NbI₃ (niobium(III) iodide) [#12] was studied in r2SCAN+rVV10, where its M_tot equals 0.00 μB per formula unit.
elpasolite Cs₂NaLaI₆ was studied in PBE, where its M_tot equals 0.00 μB per formula unit.
FeCo₁₀B₃ (iron cobalt boride) [#225] was studied in r2SCAN, where its M_tot equals 17.42 μB per formula unit.
Within r2SCAN, scheelite lithium yttrium fluoride is found to have a M_tot of 0.00 μB per formula unit.
Within r2SCAN, NaSnCl₃ (sodium trichlorostannate) [#160] is found to have a M_tot of 0.00 μB per formula unit.
LiMgSb (lithium magnesium antimonide) [#186] was studied in r2SCAN, where its M_tot equals 0.00 μB per formula unit.
Within r2SCAN+rVV10, CsBa₂US₅ (cesium barium uranium sulfide) [#71] is found to have a M_tot of 0.00 μB per formula unit.
Within PBE+U, Rb2MnVF8 [P2/c] (remark: another spin order may be lower) is found to have a M_tot of 6.0 μB per formula unit.
ZrNiAl-type HoPdAl was studied in r2SCAN (remark: 4f moments left out), where its M_tot equals 0.00 μB per formula unit.
Nb₂I₅Br₃ [#1] was studied in r2SCAN+rVV10, where its M_tot equals 0.00 μB per formula unit.
Within r2SCAN+rVV10, Zn₄MnTe₄S [#82] is found to have a M_tot of 0.00 μB per formula unit.
intermetallic Pb₅Bi₃ [#38] was studied in r2SCAN+rVV10, where its M_tot equals 0.00 μB per formula unit.